Q: What does LDA give for cubic ZrTa$_{3}$C$_{4}$ (Pm-3m) (remark: doubtful: it includes the strain energy of another functional's geometry)?
A: The alloy formation enthalpy from the Fm-3m parent compounds ZrC and TaC is -8.635 meV atom⁻¹.